DFT results

Within r²SCAN, MgZrAu4 (Cmmm) is found to have an energy above hull of 0.0 meV/atom, a cohesive energy of 4.13 eV/atom, a states at Fermi level of 0.33 per eV per atom, an unenhanced Sommerfeld coefficient of 4.68 mJ/(mol K²), a density of 13.79 g/cm³ and a formation energy with spin-orbit coupling of -0.638 eV/atom.
Within r²SCAN, Li₂ScIrO₆ (No. 14) is found to have an energy above hull of 84 meV/atom, a cohesive energy of 5.01 eV/atom, a states at Fermi level of 0.24 per eV per atom, an unenhanced Sommerfeld coefficient of 5.7 mJ/(mol K²), a density of 5.64 g/cm³ and a formation energy with spin-orbit coupling of -1.884 eV/atom.
ScTiCo₄ (No. 216) was studied in r²SCAN, where its energy above hull equals 41 meV/atom, its cohesive energy equals 4.84 eV/atom, its states at Fermi level equals 0.88 per eV per atom, its unenhanced Sommerfeld coefficient equals 12.42 mJ/(mol K²) and its density equals 6.97 g/cm³.
NiGePoO (No. 129) was studied in r2SCAN+rVV10, where its energy above hull equals 421 meV/atom, its cohesive energy equals 3.97 eV/atom, its states at Fermi level equals 0.30 per eV per atom, its unenhanced Sommerfeld coefficient equals 2.80 mJ/(mol K²), its density equals 7.85 g/cm³ and its formation energy with spin-orbit coupling equals -0.374 eV/atom.
When Co (P63/mmc) is measured, the Sommerfeld coefficient is 4.73 mJ/(mol K²) (low-temperature specific heat). When Co (hcp, P63/mmc) is measured, the cohesive energy is 4.39 eV per atom. When Co (α, hexagonal, P63/mmc) is measured, the density is 8.9 g/cm³. ε-Co (No. 213) was studied in r²SCAN, where its energy above hull equals 60 meV/atom, its cohesive energy equals 4.67 eV/atom, its states at Fermi level equals 0.71 per eV per atom, its unenhanced Sommerfeld coefficient equals 1.67 mJ/(mol K²) and its density equals 8.97 g/cm³.
Within r²SCAN, Sc₄Mg₅ (No. 139) is found to have an energy above hull of 12 meV/atom, a cohesive energy of 2.77 eV/atom, a states at Fermi level of 0.62 per eV per atom, an unenhanced Sommerfeld coefficient of 13.14 mJ/(mol K²) and a density of 2.36 g/cm³.
Within r²SCAN, Zr₆AlO (No. 148) is found to have an energy above hull of 89 meV/atom, a cohesive energy of 5.90 eV/atom, a states at Fermi level of 0.87 per eV per atom, an unenhanced Sommerfeld coefficient of 16.40 mJ/(mol K²) and a density of 6.18 g/cm³.
Within r²SCAN, ScCuZnAl (No. 216) is found to have an energy above hull of 20 meV/atom, a cohesive energy of 3.65 eV/atom, a states at Fermi level of 0.28 per eV per atom, an unenhanced Sommerfeld coefficient of 2.60 mJ/(mol K²) and a density of 5.47 g/cm³.
Within r²SCAN, YMgAg₂ (No. 225) is found to have an energy above hull of 0.0 meV/atom, a cohesive energy of 3.19 eV/atom, a states at Fermi level of 0.65 per eV per atom, an unenhanced Sommerfeld coefficient of 6.16 mJ/(mol K²) and a density of 6.47 g/cm³.
Mg₃MnCo₂ (No. 227) was studied in r²SCAN, where its energy above hull equals 102 meV/atom, its cohesive energy equals 2.94 eV/atom, its states at Fermi level equals 0.64 per eV per atom, its unenhanced Sommerfeld coefficient equals 9.00 mJ/(mol K²) and its density equals 4.27 g/cm³.
Ba₄AsSe₃ (No. 139) was studied in r2SCAN+rVV10, where its energy above hull equals 106 meV/atom, its cohesive energy equals 4.53 eV/atom, its states at Fermi level equals 0.27 per eV per atom, its unenhanced Sommerfeld coefficient equals 5.04 mJ/(mol K²) and its density equals 4.92 g/cm³.
Within r²SCAN, Ti2V4Fe3C3 (C2/c) is found to have an energy above hull of 106 meV/atom, a cohesive energy of 5.84 eV/atom, a states at Fermi level of 0.56 per eV per atom, an unenhanced Sommerfeld coefficient of 16.0 mJ/(mol K²) and a density of 6.01 g/cm³.
Ni₂₁Pt₂B₆ (No. 225) was studied in r²SCAN, where its energy above hull equals 27 meV/atom, its cohesive energy equals 5.23 eV/atom, its states at Fermi level equals 0.88 per eV per atom, its unenhanced Sommerfeld coefficient equals 60.3 mJ/(mol K²), its density equals 9.89 g/cm³ and its formation energy with spin-orbit coupling equals -0.194 eV/atom.
Within r²SCAN, Ca3Pd2Au4 (C2/m) is found to have an energy above hull of 76 meV/atom, a cohesive energy of 3.81 eV/atom, a states at Fermi level of 0.39 per eV per atom, an unenhanced Sommerfeld coefficient of 8.28 mJ/(mol K²), a density of 9.36 g/cm³ and a formation energy with spin-orbit coupling of -0.685 eV/atom.
Within r²SCAN, PtCu₃Au (No. 15) is found to have an energy above hull of 22 meV/atom, a cohesive energy of 4.27 eV/atom, a states at Fermi level of 0.30 per eV per atom, an unenhanced Sommerfeld coefficient of 3.50 mJ/(mol K²), a density of 14.32 g/cm³ and a formation energy with spin-orbit coupling of -0.106 eV/atom.
MnFe (No. 12) was studied in r²SCAN, where its energy above hull equals 156 meV/atom, its cohesive energy equals 3.79 eV/atom, its states at Fermi level equals 0.60 per eV per atom, its unenhanced Sommerfeld coefficient equals 2.84 mJ/(mol K²) and its density equals 7.02 g/cm³.
IrZnIn (No. 74) was studied in r²SCAN, where its energy above hull equals 21 meV/atom, its cohesive energy equals 3.94 eV/atom, its states at Fermi level equals 0.28 per eV per atom, its unenhanced Sommerfeld coefficient equals 2.01 mJ/(mol K²), its density equals 10.72 g/cm³ and its formation energy with spin-orbit coupling equals -0.257 eV/atom.
NbMnRuIr (No. 216) was studied in r²SCAN, where its energy above hull equals 0.0 meV/atom, its cohesive energy equals 6.24 eV/atom, its states at Fermi level equals 0.16 per eV per atom, its unenhanced Sommerfeld coefficient equals 1.48 mJ/(mol K²), its density equals 12.17 g/cm³ and its formation energy with spin-orbit coupling equals -0.466 eV/atom.
Sc₆ZnTe₂ (No. 189) was studied in r²SCAN, where its energy above hull equals 12 meV/atom, its cohesive energy equals 4.06 eV/atom, its states at Fermi level equals 0.98 per eV per atom, its unenhanced Sommerfeld coefficient equals 20.70 mJ/(mol K²), its density equals 4.88 g/cm³ and its formation energy with spin-orbit coupling equals -0.698 eV/atom.
La12YAl3 (P4/mmm) was studied in r²SCAN, where its energy above hull equals 50 meV/atom, its cohesive energy equals 4.02 eV/atom, its states at Fermi level equals 1.23 per eV per atom, its unenhanced Sommerfeld coefficient equals 46.4 mJ/(mol K²) and its density equals 5.90 g/cm³.
ScNi₂In₂ (No. 164) was studied in r²SCAN, where its energy above hull equals 13 meV/atom, its cohesive energy equals 4.03 eV/atom, its states at Fermi level equals 0.34 per eV per atom, its unenhanced Sommerfeld coefficient equals 3.95 mJ/(mol K²) and its density equals 7.42 g/cm³.
Within r²SCAN, La₆In₂Ga (No. 189) is found to have an energy above hull of 8 meV/atom, a cohesive energy of 3.96 eV/atom, a states at Fermi level of 0.79 per eV per atom, an unenhanced Sommerfeld coefficient of 16.74 mJ/(mol K²) and a density of 6.27 g/cm³.
LaFeSi₂ (No. 166) was studied in r²SCAN, where its energy above hull equals 43 meV/atom, its cohesive energy equals 5.02 eV/atom, its states at Fermi level equals 0.49 per eV per atom, its unenhanced Sommerfeld coefficient equals 4.68 mJ/(mol K²) and its density equals 5.58 g/cm³.
Hf₇B₆C₃ (No. 65) was studied in r²SCAN, where its energy above hull equals 41 meV/atom, its cohesive energy equals 7.53 eV/atom, its states at Fermi level equals 0.19 per eV per atom, its unenhanced Sommerfeld coefficient equals 7.2 mJ/(mol K²), its density equals 11.98 g/cm³ and its formation energy with spin-orbit coupling equals -0.994 eV/atom.